Calculated properties

[r2SCAN] SrWBS5 (space group Cmme): net magnetic moment per formula unit = 0.00 μB
[HSE06] B3P3N8 (space group C2): magnetic moment = 0.00 μB/formula unit
[r²SCAN+rVV10] In2Te5(I) (space group Cc): magnetic moment per formula unit = 0.00 μB
[r²SCAN0] PrFe4P12 (space group Im-3) (remark: 4f moments left out): total magnetic moment = 0.59 μB/formula unit
[PBEsol] FeS (space group #187) (remark: not the ground state): magnetic moment = 2.26 μB per formula unit
[r²SCAN+rVV10] TlSbTe₂ (space group #166): magnetic moment = 0.00 μB/formula unit
[r2SCAN] CaRu2Si (space group R-3m): total magnetic moment = 0.00 μB per formula unit
[PBE] La2Mn10Ni (space group I4/mmm) (remark: another spin order may be lower): magnetic moment = 8.80 μB/formula unit
[r2SCAN] Fe₇Co₄Ga (space group #2): magnetic moment per formula unit = 26.35 μB
[r2SCAN] NaV4O8 (space group C2/m): magnetic moment = 1.00 μB per formula unit
[r2SCAN] Mo₂Co₄PtGeSi₄ (space group #107) (remark: another spin order may be lower): total magnetic moment = 4.05 μB/formula unit
[r2SCAN] In₃WN₅ (space group #2): magnetic moment = 0.00 μB/formula unit
[r2SCAN] Ti3B4F2 (space group P-3m1): magnetic moment = 0.00 μB per formula unit
[r2SCAN] LiCa₂Rh₂ (space group #71): magnetic moment = 0.00 μB per formula unit
[r²SCAN+U] Fe₂Mo₃O₁₂ (space group #148): total magnetic moment per formula unit = 0.00 μB
[r2SCAN] GdSi (space group #62) (remark: other calculations of this phase find no net moment): total spin moment per formula unit = 7.60 μB
[PBE0] Sc₂O₃ (space group #12): total spin moment per formula unit = 0.00 μB
[PBEsol] La₈BiP₆S (space group #225): total magnetic moment = 0.00 μB/formula unit
[revTPSS] MnGe2 (space group I4/mcm) (remark: other calculations of this phase find no net moment): total magnetic moment per formula unit = 1.56 μB
[r2SCAN] Y₃Au₃Bi₂Sb₂ (space group #199): total magnetic moment per formula unit = 0.00 μB
[r2SCAN] La₂SiC (space group #11): net moment = 0.00 μB/formula unit
[r2SCAN] Mg₅Pd₂In₄ (space group #14): net moment per formula unit = 0.00 μB
[r²SCAN+D4] BiSb₂Te₄ (space group #166): magnetic moment per formula unit = 0.00 μB
[r2SCAN] SrPtAl₃ (space group #107): net magnetic moment = 0.00 μB per formula unit
[r2SCAN] Fe2Co (space group I4/mmm): magnetic moment = 7.4 μB/formula unit
[r2SCAN] Pb₈Zr₇TcO₂₃F (space group #1) (remark: the magnetic order is undecided): total magnetic moment = 2.0 μB per formula unit
[r2SCAN] Sc₂MgSn (space group #123): net moment per formula unit = 0.00 μB
[HSE06] Sc₅Co₄In (space group #123) (remark: doubtful): total magnetic moment per formula unit = 1.90 μB
[r2SCAN] SnTe₃ (space group #11): total spin moment = 0.00 μB per formula unit
[r2SCAN] ScCoSi (space group Pnma): total spin moment per formula unit = 0.00 μB
[r²SCAN+U] Ba₂MnPtO₆ (space group #187): total magnetic moment = 0.00 μB per formula unit
[revTPSS] FePt (space group R-3m): magnetic moment = 3.29 μB per formula unit